{"compound": "intermetallic Mn2CoGa", "space_group": "F-43m, #216", "system": "(001)-plane biaxial strain: +3.6%, cell clamped out of plane", "method": "HSE06", "remark": "doubtful", "min. optical phonon freq. at Γ (imag. as negative) [cm^-1]": 123.3}
{"compound": "MnSO4", "space_group": "C2/c", "method": "HSE06", "computed minimum vertical gap between the valence and conduction bands [eV]": 5.12}
{"compound": "Ca2AgAl", "space_group": "P21/m", "method": "r²SCAN", "interband imaginary permittivity ε″ at 0.5 eV": 78, "interband imaginary permittivity ε″ at 0.75 eV": 57, "interband imaginary permittivity ε″ at 1 eV": 33, "interband imaginary permittivity ε″ at 1.25 eV": 19, "interband imaginary permittivity ε″ at 1.5 eV": 16, "interband imaginary permittivity ε″ at 2 eV": 9.1}
{"compound": "intermetallic Sc5Al", "space_group": "Cm, #8", "method": "r²SCAN", "minimum scandium–aluminum bond distance d_min [Å]": 2.98, "shortest Sc–Sc distance [Å]": 3.05}
{"compound": "Tc2Ru5Ir", "space_group": "Amm2", "method": "r²SCAN", "interband imaginary permittivity ε″ at 0.5 eV": 160, "interband imaginary permittivity ε″ at 0.75 eV": 78, "interband imaginary permittivity ε″ at 1 eV": 45, "interband imaginary permittivity ε″ at 1.25 eV": 36, "interband imaginary permittivity ε″ at 1.5 eV": 37, "interband imaginary permittivity ε″ at 2 eV": 49}
{"compound": "tetragonal rutile SnO2", "system": "indium–fluorine complex (InSn–FO)", "method": "r²SCAN", "lowest total energy found for defects 3.61 Å apart minus that of the nearest pair in the 0 charge state [eV]": 0.40, "lowest total energy found for defects 3.81 Å apart minus that of the nearest pair in the 0 charge state [eV]": 0.34, "lowest total energy found for defects 4.26 Å apart minus that of the nearest pair in the 0 charge state [eV]": 0.42, "lowest total energy found for defects 4.67 Å apart minus that of the nearest pair in the 0 charge state [eV]": 0.32, "lowest total energy found for defects 4.83 Å apart minus that of the nearest pair in the 0 charge state [eV]": 0.40}
{"compound": "MgTaPt2", "system": "(110) film, about 12 Å thick, with In for the outermost Mg", "method": "r²SCAN", "remark": "doubtful", "density of electronic states g(E) within roughly 0.2 eV on either side of the Fermi level [states/eV per atom]": 0.457}
{"compound": "PtSnTe (platinum tin telluride)", "space_group": "Pca21, #29", "system": "hole carriers", "method": "r2SCAN + spin-orbit coupling", "remark": "The undoped crystal's own electrons and holes change the coefficient by 10 μV/K or more up to 10¹⁹ per cm³ at 300 K, up to 10²⁰ at 600 K and up to 10²⁰ at 900 K, and the second set's often at heavier doping and lower temperature too. Those values hang on the gap, and on giving electrons and holes the same relaxation time. r2SCAN usually makes a gap too narrow. HSE06 gives these bands a gap of 0.17 eV", "Seebeck coefficient (1e+18 cm⁻³ doping, 600 K) [μV/K]": 89, "Seebeck coefficient (1e+19 cm⁻³ doping, 600 K) [μV/K]": 122, "Seebeck coefficient (1e+20 cm⁻³ doping, 600 K) [μV/K]": 215, "Seebeck coefficient (1e+21 cm⁻³ doping, 600 K) [μV/K]": 100}
{"compound": "MgNiO2 (magnesium nickel oxide)", "space_group": "R-3m, #166", "method": "r2SCAN+U+rVV10", "total magnetic moment per atom [μ_B/atom]": 0.00}
{"compound": "Y3RhO6 (yttrium rhodium oxide)", "space_group": "R-3, #148", "system": "temperature: 600 K", "method": "r²SCAN", "frequency below which phonons contribute 50% of κ_L [cm^-1]": 64, "frequency below which phonons contribute 90% of κ_L [cm^-1]": 177}
{"compound": "Al2Te3 (aluminum telluride)", "space_group": "P31, #144", "method": "HSE06", "computed electronic band gap [eV]": 2.13, "experimental value": "Al2Te3 (phase not stated): band gap 2.4 eV"}
{"compound": "CuNi2Mn3(PO4)6", "space_group": "P1", "method": "HSE06", "magnitude of the largest Mn magnetic moment within atomic spheres [Bohr magnetons]": 3.26, "magnitude of the largest Ni magnetic moment within atomic spheres [Bohr magnetons]": 1.76, "magnitude of the largest Cu magnetic moment within atomic spheres [Bohr magnetons]": 1.20}